Simulation summary

* simple hexagonal P: PBE volume of the unit cell (1 atom) 14.78 Å³
* BaMgAuSiGe (C2221, No. 20): PET-MAD-S 1.6 (machine-learned potential) cell volume 451.6 Å³, number of formula units Z 4, volume per atom 22.58 Å³
* CsMgSbBr6 (P312, No. 149): HSE06 unit cell volume 363.0 Å³, number of formula units Z 1, volume per atom 40.33 Å³
* Hg2Zn3O5 (P21): r2SCAN+rVV10 cell volume V 1052 Å³, number of formula units Z 8